Computed values

Task: estimate the DFT-r2SCAN result for Ag₂SbS₃ (Imm2, No. 44).
Answer: cell volume V 289.7 Å³, number of atoms in the cell 12 and volume per atom 24.14 Å³

Q: What does PET-OMAD-S (machine-learned potential) give for Zr₆AuSn (Pm-3, No. 200)?
A: The cell volume (Z = 1) is 166.4 Å³.